Simulation summary

Crystal	Space group	Functional	Result
Nb2TiSi2C5	R3m	GGA-PBEsol	unit cell volume (hexagonal axes, 30 atoms) 369.1 Å³
AlCd2AgSe4	I-42m	LDA	unit cell volume 400.8 Å³; number of formula units Z 2
A-type Y2O3	P-3m1	r²SCAN	unit cell volume 67.65 Å³; number of formula units Z 1
AlPt3	Pm-3m	GGA-PBEsol	cell volume 57.94 Å³; number of formula units Z 1
LaSn	Cmcm	HSE	cell volume V 255.5 Å³; number of formula units Z 4; volume per atom 31.94 Å³
Co3V	Pm-3m	r²SCAN	unit-cell volume (4 atoms) 43.32 Å³; volume per atom 10.83 Å³
ZrAsSe	Immm	r²SCAN	volume of the unit cell (Z = 4) 247.9 Å³
MoV2O4	Cc	r2SCAN+U	unit cell volume 301.3 Å³; number of formula units Z 4